DFT results

| formula | symmetry | case | functional | result |
|---|---|---|---|---|
| Mo3Mn | Pm-3n | - | DFT (r2SCAN) | n(Mo 4d) per atom summed over filled states 5.3; centroid of the occupied Mo 4d PDOS (EF = 0) -2.54 eV; n(Mn 3d) per atom summed over filled states 5.6; centroid of the occupied Mn 3d PDOS (EF = 0) -2.48 eV |
| RbPuAu2Sb2 | P-3m1 | - | r2SCAN+rVV10 | E_form -0.67 eV atom⁻¹ |
| AsS2 | P-1 | p-type conduction | r2SCAN + spin-orbit coupling | 300 K Seebeck coefficient when doped to 1e+18 carriers per cubic centimeter 633 uV/K; 300 K Seebeck coefficient when doped to 1e+19 carriers per cubic centimeter 435 uV/K; 300 K Seebeck coefficient when doped to 1e+20 carriers per cubic centimeter 244 uV/K; 300 K Seebeck coefficient when doped to 1e+21 carriers per cubic centimeter 86 uV/K |
| Sc3MgNi2 | P4/mmm | - | DFT (r2SCAN) | E_form -0.33 eV atom⁻¹ |